[optB88-vdW] Pt2LaCaAs2 (P-3m1, No. 164): volume of the conventional unit cell = 135.1 Å³, number of formula units Z = 1, volume per atom = 22.51 Å³
[r2SCAN meta-GGA] VInF3 (R-3, No. 148): volume of the conventional unit cell (hexagonal axes, 30 atoms) = 516.0 Å³
[PET-MAD-S 1.6 (machine-learned potential)] CuPd2Pt (P4/mmm, No. 123): volume of the conventional unit cell = 56.83 Å³, number of formula units Z = 1
[CHGNet 0.3.0 (machine-learned potential)] MoW4N5 (Amm2, No. 38): volume of the conventional unit cell = 207.6 Å³, number of formula units Z = 2
[DFT (PBEsol)] Lu4Sr2BaO9 (R3, No. 146): volume of the conventional unit cell (hexagonal axes, Z = 3) = 738.1 Å³
[HSE06 hybrid DFT] Ag2Au4YLa5 (I4mm, No. 107): volume of the conventional unit cell (Z = 2) = 644.2 Å³
[HSE12s+SOC] AlW2C2 (Immm): volume of the conventional unit cell (10 atoms) = 112.8 Å³, volume per atom = 11.28 Å³
[r2SCAN meta-GGA] MoZrHf2N4 (P4mm, No. 99): volume of the conventional unit cell = 91.18 Å³, number of atoms in the cell = 8, volume per atom = 11.40 Å³
[Stillinger-Weber (force field)] cubic ZnS: volume of the conventional unit cell (8 atoms) = 158.0 Å³
[r2SCAN meta-GGA] BiK3O3 (I-43m, No. 217): volume of the conventional unit cell (Z = 8) = 1222 Å³
[HSEsol] Lu5Y3O4 (C2, No. 5): volume of the conventional unit cell (24 atoms) = 445.9 Å³
[r2SCAN+rVV10] C12H8Cl2N2 (P21/c, No. 14): volume of the conventional unit cell = 506.9 Å³, number of formula units Z = 2